Calculated properties

Ni2PdPt2Fe5 (space group P4/mmm) / PBEsol (remark: without LO-TO splitting) / ω_max(Γ): 280 cm^-1